Calculated properties

r2SCAN with spin–orbit coupling gives Sb2O5 (Cmcm) a SOC-induced valence-band spin splitting of 0.00 meV, a valence-band spin-splitting constant of 0.00 eV Å, a SOC-induced conduction-band spin splitting of 0.00 meV and a conduction-band spin-splitting coefficient α of 0.00 eV Å. DFT (r2SCAN) predicts that LaIrIn5 (P4/mmm) has an incompressibility of 77 GPa. DFT (r2SCAN) predicts that La2Pt3InSn4 (P-4m2, no. 115) has a La 5d projected DOS at the Fermi level (states/eV per La atom) of 0.48, a La 4f projected DOS at the Fermi level (states/eV per La atom) of 0.11, a Pt 5d projected DOS at the Fermi level (states/eV per Pt atom) of 0.18, an In 5s projected DOS at the Fermi level (states/eV per In atom) of 0.042, an In 5p projected DOS at the Fermi level (states/eV per In atom) of 0.14 and a Sn 5s projected DOS at the Fermi level (states/eV per Sn atom) of 0.047. the RPA on formation and cohesion (on r2SCAN's orbitals) gives LaNi3Rh2 (P6/mmm, no. 191) a ΔEf^RPA of -0.218 eV atom⁻¹.